At the r²SCAN level, LaSc₅Ag₄ (P4/mmm) shows a real part of the dielectric function at 633 nm of -5.7 and an imaginary part of the relative permittivity at 633 nm of 12. At the r²SCAN level, Zr₂Co₂Ir (Immm) shows an EFG Vzz (Zr) of -4.65 ×10²¹ V/m², a Zr-site field-gradient asymmetry parameter of 0.39, a magnitude of CQ(Zr) of 19.8 MHz, a highest ν_NQR(Zr) of 5.77 MHz and an EFG Vzz (Co) of 2.33 ×10²¹ V/m². According to r2SCAN+U and HSE06, Y₃WO₇ (C222₁) has a largest thickness-shear coupling k² of 0.0 %, a maximum e31,f of 0.08 C m⁻² and a maximum harvesting FOM (e31,f)²/(ε_0ε_r) of 0 GPa. At the r²SCAN level, Ca₄MgZn₂ (R-3m) shows an E_f of -0.11 eV atom⁻¹. According to HSE, Hᵢ-P_N in wurtzite gallium mononitride has a pairing energy (> 0 is attractive) for EF at the VBM of -0.13 eV, a pairing energy (> 0 is attractive) for EF at midgap of 0.03 eV, a pairing energy (> 0 is attractive) for EF at the CBM of 0.35 eV and a pairing energy (> 0 is attractive) for neutral defects of 0.03 eV. According to r²SCAN, Ti₃NiPt₂ (Cmmm) has a Neel temperature of 158 K, a mean-field transition temperature TMF of 322 K, a paramagnetic Curie–Weiss temperature of 249 K, an energy span of the magnon dispersion of 599 meV and a maximum magnon velocity v_max of 14 km/s. At the GGA-PBEsol level, Bᵢ⁰ in Sc₂HfB₆ (P6/mmm) (supercell of 27 atoms) shows an electronic density of states near the Fermi level (within about 0.4 eV) of 0.182 states/eV per atom. According to r²SCAN, MgGa₄Al₄ (I4/mmm) has an ε″ (interband, 0.5 eV) of 197, an ε″ (interband, 0.75 eV) of 134, an ε″ (interband, 1 eV) of 67, an ε″ (interband, 1.25 eV) of 47, an ε″ (interband, 1.5 eV) of 52 and an ε″ (interband, 2 eV) of 22.